Simulation summary

ordered Na₀.₅Li₀.₅BaBr₃ (P2₁/c, No. 14)
functional: r2SCAN+rVV10
energy above the convex hull: 15 meV atom⁻¹
cohesive energy of the solid: 3.84 eV per atom
density: 4.34 g/cm³